First-principles data

Fr4PtS (#123) by DFT (r2SCAN) => electronic band gap at the r2SCAN level without SOC 1.17 eV
InAl2NAs2 (Imm2) by DFT (r2SCAN) => E_f -0.59 eV/atom
W3Tl on amorphous HfSiO4 by DFT (r2SCAN) (remark: a learned potential made the glass) => work function of the separated electrode 4.077 eV, rigid work of separation 0.647 J m⁻²
PrBi2O4Br (P4/mmm) by DFT (r2SCAN) => C11 162 GPa, C12 79.4 GPa, C13 30.8 GPa, C33 79.1 GPa, C44 20.9 GPa, C66 75.1 GPa
CsRbAuAs (#40) by r²SCAN+rVV10 => energy spacing of the two uppermost valence bands 0.67 eV
In2HfBr2I4 (#12), +1.5% equibiaxial strain in (100) by HSE12s => calculated min. direct gap 2.917 eV
Y3Pd2Al (P4/mmm) by optB86b-vdW => electronic density of states near the Fermi level (within about 0.2 eV) 0.634 states/eV per atom
PbPuTiO6 (P-31c) by DFT (r2SCAN) => saturation magnetic polarisation J_s 0.17 T
Pt2TiSn (#63) by DFT (r2SCAN) => Pt 5d projected DOS at the Fermi level (states/eV per Pt atom) 0.23, Ti 3d projected DOS at the Fermi level (states/eV per Ti atom) 0.86, Sn 5s projected DOS at the Fermi level (states/eV per Sn atom) 0.059, Sn 5p projected DOS at the Fermi level (states/eV per Sn atom) 0.27
InHfSbO6 (P-31c) by DFT (r2SCAN) => rms displacement of O along c at 298 K 0.078 Å, root-mean-square displacement of oxygen perpendicular to the c axis at 298 K 0.073 Å
Nb2Pt3Zn (P4/mmm) by SevenNet-0 (machine-learned potential) => atomic volume 16.1 A^3/atom
Cu2CdSiSe3S (#8), vacant Cu site (Va_Cu), under the most favorable growth conditions for the defect by r²SCAN with HSE06 band edges => defect formation energy at the valence band maximum (q = 0) 0.95 eV, defect formation energy at the valence band maximum (q = -1) 1.02 eV